According to DFT (r2SCAN), La<sub>4</sub>GeSb in #11 has an energy above hull of 72 meV/atom, a cohesive energy of 4.55 eV/atom, a states at Fermi level of 0.69 per eV per atom, an unenhanced Sommerfeld coefficient of 9.72 mJ/(mol K²), a density of 6.27 g/cm³ and a formation energy with spin-orbit coupling of -0.857 eV/atom.

According to r²SCAN+rVV10, non-crystalline In–Ge–Te (20 at.% In, 24 at.% Ge and 56 at.% Te) (remark: a learned potential made the glass) has a vibrational entropy at 300 K of 5.69 k_B per atom and a zero-point energy of 19.3 meV/atom.

At the DFT (r2SCAN) level, LiAgSn<sub>2</sub>S<sub>4</sub> in #42 shows an energy above hull of 75 meV/atom, a cohesive energy of 3.41 eV/atom, a states at Fermi level of 0.11 per eV per atom, an unenhanced Sommerfeld coefficient of 2.16 mJ/(mol K²), a density of 4.25 g/cm³ and a formation energy with spin-orbit coupling of -0.561 eV/atom.

At the r²SCAN+rVV10 level, La<sub>4</sub>PBr<sub>5</sub> in #12 shows an energy above hull of 9 meV/atom, a cohesive energy of 4.79 eV/atom, a states at Fermi level of 0.35 per eV per atom, an unenhanced Sommerfeld coefficient of 8.2 mJ/(mol K²) and a density of 5.05 g/cm³.

According to DFT-PBEsol, C16 Al<sub>2</sub>Cu has an entropy at 298.15 K of 84.42 J/(mol K).

According to DFT (r2SCAN), Cu<sub>3</sub>InCr<sub>8</sub>S<sub>16</sub> in #160 has an energy above hull of 5 meV/atom, a cohesive energy of 4.12 eV/atom, a states at Fermi level of 0.29 per eV per atom, an unenhanced Sommerfeld coefficient of 19.0 mJ/(mol K²) and a density of 4.14 g/cm³.

According to DFT (r2SCAN), La3CoIn in R-3c has an energy above hull of 38 meV/atom, a cohesive energy of 4.08 eV/atom, a states at Fermi level of 0.84 per eV per atom, an unenhanced Sommerfeld coefficient of 9.85 mJ/(mol K²) and a density of 6.59 g/cm³.

According to r²SCAN+rVV10, C<sub>10</sub>H<sub>14</sub>CdN<sub>4</sub>O<sub>4</sub> in #2 has a vibrational entropy (50 K) of 50 J/(mol K), a vibrational entropy (100 K) of 139 J/(mol K), a vibrational entropy (200 K) of 280 J/(mol K), a vibrational entropy (298 K) of 396 J/(mol K), a vibrational entropy (600 K) of 686 J/(mol K) and a vibrational entropy (1000 K) of 983 J/(mol K).

At the DFT (r2SCAN) level, antiperovskite Ca<sub>3</sub>GeN shows a vibrational entropy (50 K) of 16.0 J/(mol K), a vibrational entropy (100 K) of 52.5 J/(mol K), a vibrational entropy (200 K) of 114.0 J/(mol K), a vibrational entropy (298 K) of 157.0 J/(mol K), a vibrational entropy (600 K) of 240.0 J/(mol K) and a vibrational entropy (1000 K) of 303.0 J/(mol K).

According to DFT (r2SCAN), Cu2Zn3 in P-3m1 has an energy above hull of 85 meV/atom, a cohesive energy of 2.48 eV/atom, a states at Fermi level of 0.34 per eV per atom, an unenhanced Sommerfeld coefficient of 4.00 mJ/(mol K²) and a density of 7.59 g/cm³.

At the DFT (r2SCAN) level, GdGa<sub>6</sub> in #125 shows an energy above hull of 0.0 meV/atom, a cohesive energy of 3.35 eV/atom, a states at Fermi level of 0.14 per eV per atom, an unenhanced Sommerfeld coefficient of 2.24 mJ/(mol K²) and a density of 7.17 g/cm³.

According to PBEsol+DMFT, W<sub>2</sub>CoNiSi<sub>2</sub> in #166 has an electronic heat capacity coefficient γ of 11.640 mJ/(mol K²).